Simulation summary

With optB86b-vdW, we obtain for 2H beta-gallium selenide a volume of the conventional unit cell (Z = 4) of 200.1 Å³ and a volume per atom of 25.01 Å³. With PET-OMat-S (machine-learned potential), we obtain for ZnRh₂Ba₂ (R-3m) a volume of the unit cell (hexagonal axes, 15 atoms) of 519.4 Å³ and a volume per atom of 34.63 Å³. Calculations on VTi₂ZrN₄ (R-3m) with DFT (r2SCAN) yield a unit cell volume (hexagonal axes, Z = 3) of 237.3 Å³. Calculations on Ca3In (Cmcm) with MACE-MPA-0 (machine-learned potential) yield a cell volume V (16 atoms) of 572.8 Å³.